Simulation summary

1. KAg2F4 (space group No. 15): r²SCAN shifted to the HSE06 gap lowest photon energy with direct absorption coefficient α_dir ≥ 10 μm⁻¹ 1.73 eV, ideal solar cell efficiency η (thickness L = 0.5 μm, direct absorption) 24.3 %
2. Ni(SO4)2 (space group No. 12): r²SCAN+U+rVV10 shifted to the HSE06 gap lowest photon energy with direct absorption coefficient α_dir ≥ 10 μm⁻¹ 1.93 eV, ideal solar cell efficiency η (thickness L = 0.5 μm, direct absorption) 22.7 %